According to MACE-MPA-0 (machine-learned potential), PdPt₇Sn (space group Imm2) has a unit-cell volume of 289.2 Å³ and a number of formula units Z of 2.
At the OFR2 level, Ag₂Nb (space group P6/mmm) shows a unit-cell volume (3 atoms) of 50.17 Å³.
According to r2SCAN, InP has a conventional cell volume of 206.0 Å³ and a number of atoms in the cell of 8.
At the r2SCAN+rVV10 level, BrIRb (space group I4/mmm) shows a cell volume V (12 atoms) of 508.1 Å³.
According to r2SCAN, brownmillerite-type Al₂Ca₂O₅ has a conventional cell volume (36 atoms) of 406.1 Å³ and a volume per atom of 11.28 Å³.
At the r2SCAN+rVV10 level, Cs₆Fe₄O₉ (space group R-3) shows a volume of the conventional unit cell (hexagonal axes) of 1159 Å³, a number of atoms in the cell of 57 and a volume per atom of 20.33 Å³.
At the r2SCAN+rVV10 level, I₈In₄LaRb (space group I-4) shows a cell volume (Z = 2) of 1097 Å³.
According to PET-OMat-S (machine-learned potential), CsSTeY (space group R3m) has a unit cell volume (hexagonal axes) of 412.2 Å³, a number of formula units Z of 3 and a volume per atom of 34.35 Å³.
At the PBE level, NiAs-type FeTe shows a conventional cell volume of 74.33 Å³ and a number of atoms in the cell of 4.
According to PBE, GeO₈Si₂Sn (space group Imm2) has a unit cell volume of 232.2 Å³, a number of formula units Z of 2 and a volume per atom of 9.673 Å³.
At the PET-OMat-S (machine-learned potential) level, Na2SnS2Te (space group Imm2) shows a unit-cell volume of 394.6 Å³ and a number of atoms in the cell of 12.
At the r2SCAN level, BiGa₇O₂₈Si₈ (space group P1) shows a cell volume of 496.3 Å³ and a number of atoms in the cell of 44.
According to r2SCAN, Al₂K₂₄P₆Sb₆Si₂Te (space group P-3) has a volume of the unit cell of 1490 Å³, a number of formula units Z of 1 and a volume per atom of 36.34 Å³.
At the PBEsol level, CuZnS2O8 (space group C2/m) shows a unit cell volume (24 atoms) of 267.2 Å³.
At the r2SCAN level, Cl₂F₈Sr (space group I422) shows a conventional cell volume (Z = 2) of 350.2 Å³ and a volume per atom of 15.92 Å³.
At the SCAN level, CdTe shows a volume of the conventional unit cell (Z = 4) of 278.8 Å³ and a volume per atom of 34.85 Å³.